Computed values

1. zinc-blende CdTe, ε_biax = +1.2% in the (001) plane: PET-OMAD-S (machine-learned potential) ΔE vs. the undeformed cell 1.137 meV per atom, direction-averaged in-plane stress σ_ip (positive for tension) 0.458 GPa
2. AlBNAs (space group R3m), -1% strain applied along the [0001] axis: PET-OMAD-S+D3(BJ) (machine-learned potential) ΔE vs. the undeformed cell 1.147 meV per atom, stress along the uniaxial loading direction (positive for tension) -3.149 GPa
3. AgSbCl4 (space group C2/m), +3% biaxial strain in the (100) plane: PET-OMAD-S+D3(BJ) (machine-learned potential) ΔE vs. the undeformed cell 4.816 meV per atom, direction-averaged in-plane stress σ_ip (positive for tension) 1.023 GPa
4. InAlN2 (space group R3m), -3% biaxial strain in the (0001) plane: PET-OMAD-S+D3(BJ) (machine-learned potential) ΔE vs. the undeformed cell 24.98 meV per atom, direction-averaged in-plane stress σ_ip (positive for tension) -11.03 GPa
5. Sb2Te3 (space group R-3m), +1% biaxial strain in the (0001) plane, other dimensions held: PBE+D3(BJ) ΔE vs. the undeformed cell 1.901 meV per atom, direction-averaged in-plane stress σ_ip (positive for tension) 0.975 GPa
6. B6O (space group R-3m), -2% biaxial strain in the (0001) plane: LAK ΔE vs. the undeformed cell 14.53 meV per atom, direction-averaged in-plane stress σ_ip (positive for tension) -15.81 GPa
7. rock-salt ScS, +0.75% strain applied along the [110] axis: PET-MAD-S 1.6 (machine-learned potential) ΔE vs. the undeformed cell 0.412 meV per atom, stress along the uniaxial loading direction (positive for tension) 0.950 GPa
8. C (space group R-3m), -1.5% biaxial strain in the (0001) plane: rev-vdW-DF2 ΔE vs. the undeformed cell 16.82 meV per atom, direction-averaged in-plane stress σ_ip (positive for tension) -19.81 GPa
9. InGa4As5 (space group R3m), -0.8% uniaxial strain along [1-100]: DFT (PBE) ΔE vs. the undeformed cell 0.483 meV per atom, stress along the uniaxial loading direction (positive for tension) -0.729 GPa
10. hexagonal WC (space group P-6m2), ε_biax = +2.25% in the (10-10) plane: CHGNet 0.3.0 (machine-learned potential) ΔE vs. the undeformed cell 11.98 meV per atom, direction-averaged in-plane stress σ_ip (positive for tension) 7.465 GPa
11. CaC2-I, +1.5% strain applied along the [110] axis: DFT (PBEsol) ΔE vs. the undeformed cell 0.962 meV per atom, stress along the uniaxial loading direction (positive for tension) 1.494 GPa
12. L12 MgAg3, biaxially strained by -2.4% in the (001) plane, cell otherwise fixed: DFT (r2SCAN) (remark: doubtful) ΔE vs. the undeformed cell 12.50 meV per atom
13. lithium fluoride LiF (space group Fm-3m), biaxially strained by +1% in the (111) plane, cell otherwise fixed: DFT (PBE) ΔE vs. the undeformed cell 1.030 meV per atom, direction-averaged in-plane stress σ_ip (positive for tension) 1.880 GPa
14. α-CuGaO2, ε_biax = +2% in the (0001) plane: DFT (LDA) ΔE vs. the undeformed cell 5.705 meV per atom
15. OsFeNi6 intermetallic (space group C2/m), ε_biax = +3% in the (001) plane: MACE-MPA-0 (machine-learned potential) ΔE vs. the undeformed cell 21.93 meV per atom, direction-averaged in-plane stress σ_ip (positive for tension) 9.370 GPa
16. gallium aluminum phosphide GaAl2P3 (space group I-4m2), -0.8% strain applied along the [001] axis: PET-OMat-S (machine-learned potential) ΔE vs. the undeformed cell 0.373 meV per atom, stress along the uniaxial loading direction (positive for tension) -0.699 GPa
17. Si2GeSn (space group P-4m2), ε_biax = -0.5% in the (001) plane: PET-OMat-S (machine-learned potential) ΔE vs. the undeformed cell 0.413 meV per atom, direction-averaged in-plane stress σ_ip (positive for tension) -0.532 GPa
18. InAlPAs (space group P3m1), ε_biax = +0.75% in the (0001) plane: AM05 ΔE vs. the undeformed cell 1.201 meV per atom, direction-averaged in-plane stress σ_ip (positive for tension) 1.088 GPa
19. potassium lanthanum titanium oxide KLaTi2O6 (space group Amm2), -1% strain applied along the [100] axis: DFT (PBEsol) ΔE vs. the undeformed cell 1.069 meV per atom, stress along the uniaxial loading direction (positive for tension) -2.777 GPa
20. KO3Br (space group R3m), biaxially strained by +3.6% in the (0001) plane, cell otherwise fixed: DFT (r2SCAN) ΔE vs. the undeformed cell 6.686 meV per atom, direction-averaged in-plane stress σ_ip (positive for tension) 1.898 GPa
21. BaFeCoAs2 (space group I-4m2), +2% biaxial strain in the (001) plane: PET-OMat-S (machine-learned potential) ΔE vs. the undeformed cell 6.126 meV per atom, direction-averaged in-plane stress σ_ip (positive for tension) 2.354 GPa
22. Na3As-type Rb3As (space group P63/mmc), -1% biaxial strain in the (0001) plane: PBE+D4 ΔE vs. the undeformed cell 0.669 meV per atom, direction-averaged in-plane stress σ_ip (positive for tension) -0.271 GPa
23. B3 AlAs, ε_biax = -0.75% in the (110) plane: GFN1-xTB (tight binding) ΔE vs. the undeformed cell 0.895 meV per atom, direction-averaged in-plane stress σ_ip (positive for tension) -0.891 GPa
24. AlBP2 (space group P3m1), -3% strain applied along the [1-100] axis: DFT (LDA) ΔE vs. the undeformed cell 8.805 meV per atom, stress along the uniaxial loading direction (positive for tension) -5.939 GPa
25. tantalum tungsten molybdenum selenide Ta2WMoSe8 (space group Pmm2), ε_biax = +2.4% in the (010) plane: PBE+D3(BJ) ΔE vs. the undeformed cell 13.49 meV per atom, direction-averaged in-plane stress σ_ip (positive for tension) 4.391 GPa
26. cadmium mercury telluride CdHgTe2 (space group P3m1), uniaxial [11-20] strain of +1%, laterally clamped: PET-OMAD-S (machine-learned potential) ΔE vs. the undeformed cell 0.594 meV per atom, stress along the uniaxial loading direction (positive for tension) 0.551 GPa
27. α-quartz SiO2 (space group P3121), +1.2% strain applied along the [0001] axis: PET-MAD-S 1.6 (machine-learned potential) ΔE vs. the undeformed cell 0.578 meV per atom, stress along the uniaxial loading direction (positive for tension) 1.202 GPa
28. hexagonal LaCl3, ε_biax = -4.5% in the (0001) plane: DFT (PBEsol) ΔE vs. the undeformed cell 16.67 meV per atom, direction-averaged in-plane stress σ_ip (positive for tension) -2.258 GPa
29. zinc-blende CdSe, ε_biax = +2.4% in the (001) plane: PBE+D3(BJ) ΔE vs. the undeformed cell 3.632 meV per atom, direction-averaged in-plane stress σ_ip (positive for tension) 0.835 GPa
30. fluorite-type SrCl2, ε_biax = +1% in the (001) plane: DFT (PBEsol) ΔE vs. the undeformed cell 0.660 meV per atom, direction-averaged in-plane stress σ_ip (positive for tension) 0.806 GPa
31. cooperite (PtS), -0.5% strain applied along the [001] axis: SevenNet-0 (machine-learned potential) ΔE vs. the undeformed cell 0.183 meV per atom, stress along the uniaxial loading direction (positive for tension) -0.612 GPa
32. zinc-blende ZnS (space group F-43m), +0.5% uniaxial strain along [111]: PET-MAD-S 1.6 (machine-learned potential) ΔE vs. the undeformed cell 0.168 meV per atom, stress along the uniaxial loading direction (positive for tension) 0.570 GPa